Compound, Symmetry, Method, Result
AlB4P5, R3m, PBEsol, unit cell volume (hexagonal axes) 390.5 Å³; number of atoms in the cell 30
MoCrMnO6, "P42nm, no. 102", r2SCAN+U, unit cell volume 182.9 Å³; number of formula units Z 2
CsPdAuCl6, F-43m, r2SCAN+rVV10, unit cell volume (Z = 4) 960.8 Å³
Rb3TaSeTe3, R3m, HSE06, unit cell volume (hexagonal axes) 1030 Å³; number of atoms in the cell 24
Ir2NbZr2, "Immm, no. 71", PET-OMat-S (machine-learned potential), unit cell volume (10 atoms) 193.2 Å³; volume per atom 19.32 Å³
Ga3Cu, "P42/mnm, no. 136", PBEsol, unit cell volume 273.7 Å³; number of atoms in the cell 16; volume per atom 17.11 Å³
Hf5ZrC6, "C2/m, no. 12", PBE, unit cell volume 303.1 Å³; number of formula units Z 2
SnMg2SrSi, "I4mm, no. 107", r2SCAN, unit cell volume 253.0 Å³; number of atoms in the cell 10; volume per atom 25.30 Å³
BaRhSn4, Cmcm, r2SCAN, unit cell volume (Z = 4) 624.7 Å³
MgScPt, P-62m, PBEsol, unit cell volume 167.1 Å³; number of atoms in the cell 9
GaAlZn2Ag2Se6, "P1, no. 1", PBEsol, unit cell volume 283.1 Å³; number of formula units Z 1
MgAl2SiC3, Pmmn, r2SCAN, unit cell volume 306.9 Å³; number of formula units Z 4